When a dilute As solute in Co16Si15As [R3] is calculated with r2SCAN meta-GGA, the dopant solution energy is 0.64 eV, the dopant ΔH_sol at saturation is 1.05 eV, the volume change per dopant atom is 3.1 Å3 and the solute-vacancy binding energy is 0.34 eV.